First-principles data

## Mg₃SiO₅ in P6₃mc, temperature: 300
Boltzmann equation in the hybrid HSE06 results
phonon ⟨Γ/ω⟩ at room temperature (HSE06, BTE): 8.46 %

## ZnRuTaO₆ in P4₂nm
r²SCAN shifted to the HSE06 gap results
calculated offset of the absorption onset above the band gap: 0.12 eV
energy at which direct absorption first reaches 10 per micrometre: 2.69 eV
direct optical absorption coefficient α at λ = 589 nm: 0.00 per μm
ideal solar cell efficiency η (thickness L = 0.5 μm, direct absorption): 16.5 %

## InP, (Se_P–O_P) defect complex
HSE06 results
association energy (O_P⁺ + Se_P⁺ ⇌ (O_P–Se_P)²⁺, energy released on pairing): -0.18 eV

## FeInTeO₆ in P4₂nm
r²SCAN+U results
Curie–Weiss temperature: -77 K